When Li2CuHgF8 [C2/m] is calculated with r2SCAN, the magnetic moment is 0.00 μB per atom.
We ran r2SCAN+rVV10 on Nb3Sr5O12F [P63/m] and found that its magnetic moment is 0.00 μB per atom.
When CrHf2N3 (001) [I4/mmm] (6.6 Å film) is calculated with HSE06, the magnetic moment is 0.54 μB per atom.
We ran r2SCAN on a thin film exposing the (010) face of MnAg3F7 (about 11 Å thick (on the ordered crystal's own axes)) and found that its magnetic moment is 0.27 μB per atom.